Calculated properties

Compound & Symmetry & Theory & Volume [Å³ per atom] \\
\hline
TiRhAl₂ & P3m1, No. 156 & PET-MAD-S 1.6 (machine-learned potential) & 15.3 \\
KCaF₃ fluoroperovskite & Pm3̄m, No. 221 & r2SCAN & 17.3 \\